In1 Rh2 Y2 [C2/c, no. 15]
functional: r2SCAN
K_0: 102 GPa

ordered Ga0.875Al0.125P [F-43m, no. 216]
functional: r2SCAN
first-neighbor distance r(Al–P): 2.36 Å
first-neighbor distance r(Ga–P): 2.36 Å

Rh1 V15 [Pm-3m, no. 221]
functional: r2SCAN
spectral reflectance R(λ) at 450 nm: 54 %
spectral reflectance R(λ) at 550 nm: 54 %
spectral reflectance R(λ) at 633 nm: 57 %
spectral reflectance R(λ) at 650 nm: 57 %

Er1 Ge1 Pt1 [Pnma, no. 62]
functional: r2SCAN
elastic constant C44: 75.6 GPa
elastic constant C55: 64.1 GPa
elastic constant C66: 46.4 GPa

ZnO [P63mc], at 300 K
functional: r2SCAN
50% thermal conductivity accumulation frequency: 78 cm^-1
90% thermal conductivity accumulation frequency: 160 cm^-1

CaIrPtAl2 [P4/nmm]
functional: r2SCAN
volume: 18.4 Å3/atom

Cu1 La2 O6 Pd1 [R-3, no. 148]
functional: r2SCAN
ΔE_f: -2.23 eV/atom

Br6 Na1 Rb1 Ti1 [P312, no. 149]
functional: r2SCAN+rVV10
ΔE(VB1–VB2): 0.00 eV

ordered CdTe0.5S0.5 [I-42d, no. 122]
functional: r2SCAN+rVV10 and r2SCAN
maximum longitudinal piezoelectric stress coefficient: 0.22 C/m²
max. longitudinal piezo coefficient d: 5.0 pC/N
highest piezoelectric d constant for shear deformation: 9.2 pC/N
abs(d_h): 0.0 pC/N
largest longitudinal piezoelectric voltage constant: 55.1 mV m/N
max. thickness-mode k²: 0.7 %

Gd1 Mn2 [R-3m, no. 166]
functional: r2SCAN
ΔE_f: -0.03 eV/atom

Ag2Al5 [C2/m]
functional: r2SCAN
elastic constant C46: 0.8 GPa

Ba2 Ca1 O6 Pu1 [C2/m, no. 12]
functional: r2SCAN+U
first-neighbor distance r(Pu–O): 2.06 Å
first-neighbor distance r(Ca–O): 2.31 Å
first-neighbor distance r(Ba–O): 2.70 Å

Br7 Li1 [P-1, no. 2]
functional: r2SCAN+SOC
hole-band spin splitting: 0.00 meV
valence-band linear Rashba/Dresselhaus spin-splitting coefficient: 0.00 eV Å
conduction-band spin splitting: 0.00 meV
coefficient α of the linear-in-k spin splitting in the conduction band: 0.00 eV Å

Al2 Ga1 S6 Sc1 [C2/c, no. 15], at a temperature of 300 K
functional: r2SCAN
median mean free path of heat-carrying phonons: 18 nm
median phonon group velocity (heat-carrying modes): 3.5 km s⁻¹
median relaxation time τ of the heat carriers: 4.7 ps

Sc2 Se1 Si1 [Cmcm, no. 63], spin-orbit: if heavy
functional: r2SCAN
r2SCAN square-wire resistivity ρ (w = 8 nm, T = 300 K, any SOC correction included): 33.1 μΩ·cm

Mo1 N2 O1 Sr1 [P1, no. 1]
functional: r2SCAN
Pugh's ductility index (B/G): 1.84
longitudinal acoustic velocity: 6.08 km s⁻¹
S-wave velocity V_S: 3.41 km s⁻¹
average sound speed v_avg: 3.80 km s⁻¹
Debye temperature: 480 K
lower limit of lattice thermal conductivity: 1.3 W/mK